{"compound": "Tl2HfCl6", "space_group": "Fm-3m", "method": "r2SCAN+rVV10", "valence-band separation E_v1 − E_v2 [eV]": 0.00}
{"compound": "LiNd4AuO8", "space_group": "Cmmm", "method": "r2SCAN meta-GGA", "valence-band separation E_v1 − E_v2 [eV]": 0.10}